DFT results

crystal; symmetry; method; remark; magnetic moment [Bohr magnetons per atom]; experimental value
Co(C₄H₆N₈)(N₃)₂; P1̄; r²SCAN+rVV10; -; 0.00; -
cubic scandium oxide; Ia3̄; r²SCANh; -; 0.00; -
GaAl₃Sb₄; Pmn2₁; HSE06+D3; -; 0.00; -
Na₂TlPuF₆; R3; r2SCAN; -; 0.50; -
LaCrMnC₂; I4̄m2; r2SCAN; -; 0.24; -
V₆AlGe; Pm3̄; r2SCAN; the magnetic order is undecided; 0.30; -
Ca₂NF (calcium nitride fluoride); Pnma; revTPSS; -; 0.00; -
MgF2; Pa-3; r2SCAN; -; 0.00; -
rock-salt ZrS; Fm-3m; r2SCAN; -; 0.00; -
TbNi₂Ge₂; I4/mmm; HSE03; -; 1.23; -
Ta₂NiH₃; Fd3̄m; r2SCAN; -; 0.00; -
Mn₃Ge; I4/mmm; PBEsol+SOC; not the ground state; 1.17; saturation moment per atom 0.23 μB (D0_22, 298 K, composition Mn3.4Ge)
Ti2CoPdCu2Al2; P-4m2; r2SCAN; -; 0.00; -
CrFe3As4; Pm; r2SCAN; -; 0.00; -
Fe₂TiTe₃; P2₁/m; r²SCAN+rVV10; -; 0.00; -
Fe₄CoNi₂; Fmm2; BEEF-vdW; -; 1.88; -